Compound, Symmetry, Theory, STH level depth [eV], Self-trapping energy EST of a hole [eV]
Bi₃SbO₇, "P1̄, triclinic", r²SCAN, 1.18, 0.48